Computed values

Sc4AgAl12 (Im-3m) by DFT-r2SCAN → reflectance dip wavelength 460 nm, R at the reflectance dip 54 %
BaSr4Mg (P4/mmm) by DFT-r2SCAN → reflectance dip wavelength 480 nm, R at the reflectance dip 45 %
Mn2Ru (Cmcm) by DFT-r2SCAN → reflectance dip wavelength 420 nm, R at the reflectance dip 55 %
Mg2PtSn2 (C2/m) by DFT-r2SCAN → reflectance dip wavelength 540 nm, R at the reflectance dip 52 %
TiNbGe (P4/nmm) by DFT-r2SCAN → reflectance dip wavelength 580 nm, R at the reflectance dip 50 %
Sc2GaB2 (Cmmm) by DFT-r2SCAN → reflectance dip wavelength 670 nm, R at the reflectance dip 42 %
Zr3Pt5 (P4/mmm) by DFT-r2SCAN → reflectance dip wavelength 700 nm, R at the reflectance dip 37 %
ErCu4Ag (F-43m) by DFT-r2SCAN → reflectance dip wavelength 740 nm, R at the reflectance dip 47 %
TiRh (P4/mmm) by DFT-r2SCAN → reflectance dip wavelength 530 nm, R at the reflectance dip 46 %
LaMg2Pd2Sn2 (R-3m) by DFT-r2SCAN → reflectance dip wavelength 650 nm, R at the reflectance dip 36 %
MgTiPd (P4/nmm) by DFT-r2SCAN → reflectance dip wavelength 620 nm, R at the reflectance dip 60 %
BaLaMg2Ru (P4/mmm) by DFT-r2SCAN → reflectance dip wavelength 690 nm, R at the reflectance dip 40 %
La6OsPt2Cl3 (C2/m) by r²SCAN+rVV10 → reflectance dip wavelength 570 nm, R at the reflectance dip 21 %
IrPd2Sn4 (R-3m) by DFT-r2SCAN → reflectance dip wavelength 670 nm, R at the reflectance dip 51 %
Er6Zn23 (Fm-3m) by DFT-r2SCAN → reflectance dip wavelength 480 nm, R at the reflectance dip 56 %
CaIrO3 (P6322) by DFT-r2SCAN → reflectance dip wavelength 580 nm, R at the reflectance dip 10 %
Sc2Pd3Ga (P-3m1) by DFT-r2SCAN → reflectance dip wavelength 460 nm, R at the reflectance dip 30 %
AuTi3N2 (P63/mmc) by DFT-r2SCAN → reflectance dip wavelength 560 nm, R at the reflectance dip 56 %
Mg4AuSn3 (P4/mmm) by DFT-r2SCAN → reflectance dip wavelength 510 nm, R at the reflectance dip 73 %
LaPdPtSi (P4/nmm) by DFT-r2SCAN → reflectance dip wavelength 420 nm, R at the reflectance dip 37 %
Cr2Rh3 (I4/mmm) by DFT-r2SCAN → reflectance dip wavelength 460 nm, R at the reflectance dip 61 %
Sr2Pt (P-62m) by DFT-r2SCAN → reflectance dip wavelength 440 nm, R at the reflectance dip 29 %
TbRhSn (P-62m) by DFT-r2SCAN → reflectance dip wavelength 690 nm, R at the reflectance dip 45 %
YbB6 (Pm-3m) by DFT-r2SCAN → reflectance dip wavelength 740 nm, R at the reflectance dip 20 %
BaMg5Cu2 (Immm) by DFT-r2SCAN → reflectance dip wavelength 400 nm, R at the reflectance dip 60 %
Ba2Nb5O9 (P4/mmm) by DFT-r2SCAN → reflectance dip wavelength 450 nm, R at the reflectance dip 22 %
Tb3Cu4Sn4 (Immm) by DFT-r2SCAN → reflectance dip wavelength 610 nm, R at the reflectance dip 45 %
Sc2Pd3Ag4 (C2/m) by DFT-r2SCAN → reflectance dip wavelength 720 nm, R at the reflectance dip 43 %
Sc2Pt3Al (R-3m) by DFT-r2SCAN → reflectance dip wavelength 570 nm, R at the reflectance dip 48 %
SrAu (Cmcm) by DFT-r2SCAN → reflectance dip wavelength 500 nm, R at the reflectance dip 31 %
CaAu2Al3 (C2/m) by DFT-r2SCAN → reflectance dip wavelength 440 nm, R at the reflectance dip 52 %
CaLaTe2 (P4/mmm) by r²SCAN+rVV10 → reflectance dip wavelength 600 nm, R at the reflectance dip 9 %